Calculations on tetragonal bilayer strontium ruthenate with DFT-PBE yield a conventional cell volume of 322.2 Å³ and a number of formula units Z of 2.
With DFT (r2SCAN), we obtain for Zn4SeS3 (P-43m) a conventional cell volume (8 atoms) of 162.6 Å³ and a volume per atom of 20.32 Å³.